* UNCl [R-3m]: r2SCAN+rVV10 G-modulus 24.6 GPa, elastic modulus (E) 63.5 GPa
* LiCo2FeS4 [Pc]: DFT (r2SCAN) net spin moment 0.12 Bohr magnetons per atom
* rock-salt HfC [Fm-3m]: DFT-PBEsol volume per atom 12.2 A^3/atom
* Rh1 Si1 Te3 [R-3]: r2SCAN+rVV10 crystal density 6.45 g/cm^3, decomposition energy ΔEd (compound minus competing phases) 31 meV/atom, cohesion energy 3.95 eV atom⁻¹